Calculated properties

According to r2SCAN+rVV10, B1 Be6 N4 O4 P1 (space group P$\bar{4}$2m) has a unit cell volume of 111.7 Å³ and a number of formula units Z of 1.

According to DFT-PBEsol, rocksaline MgMoN$_2$ has a conventional cell volume of 76.35 Å³ and a number of formula units Z of 2.

According to BLYP, B2 CsCl has a unit-cell volume of 80.40 Å³ and a number of formula units Z of 1.

At the hybrid DFT (HSE06) level, As1 Sb2 Te1 (space group C2/m) shows a unit-cell volume (32 atoms) of 875.3 Å³.

According to DFT (r2SCAN), FeNi2 (space group I41/amd) has a unit cell volume of 263.5 Å³, a number of atoms in the cell of 24 and a volume per atom of 10.98 Å³.

According to PET-MAD-S 1.6 (machine-learned potential), HfMo2N3 (space group C2/m) has a unit cell volume (24 atoms) of 255.9 Å³.

According to rev-vdW-DF2, As1 Ga1 P2 Se6 (space group P2$_1$) has a unit-cell volume (20 atoms) of 493.8 Å³.

According to DFT-PBEsol, Al2 Co3 Ti2 (space group R3m) has a unit cell volume (hexagonal axes) of 273.8 Å³, a number of formula units Z of 3 and a volume per atom of 13.04 Å³.

According to DFT (r2SCAN), Li1 Na1 Te2 (space group P3m1) has a cell volume (8 atoms) of 233.1 Å³.

According to MACE-MPA-0 (machine-learned potential), Cr1 Mo1 O6 (space group P42$_1$2) has a unit cell volume of 225.8 Å³, a number of atoms in the cell of 16 and a volume per atom of 14.11 Å³.

According to hybrid DFT (HSE06), Ge6 Pb1 Si1 (space group I$\bar{4}$) has a cell volume of 389.9 Å³ and a number of formula units Z of 2.

At the DFT (r2SCAN) level, F6 Li1 V1 (space group C2/m) shows a cell volume V of 202.4 Å³ and a number of atoms in the cell of 16.